First-principles data

Task: estimate the HSE06 result for Ag2CdGeS4 (I-42m) ([100] axis strained uniaxially by -2%) (remark: without LO-TO splitting).
Answer: top optical phonon 384 cm⁻¹

Task: estimate the PET-OMat-S (machine-learned potential) result for Sr3Zn3BiAs2H3 (R3) (P = 7.5 GPa) (remark: without LO-TO splitting).
Answer: top optical phonon 1261 cm⁻¹

Task: estimate the HSE06 result for SrPbLaTaO6 (Cm) (remark: without LO-TO splitting).
Answer: top optical phonon 782 cm⁻¹

Q: What does PET-OMat-S (machine-learned potential) give for Ta2V (P4/nmm) (lattice parameters set to Ta2Mo values) (remark: without LO-TO splitting)?
A: The top optical phonon is 191 cm⁻¹.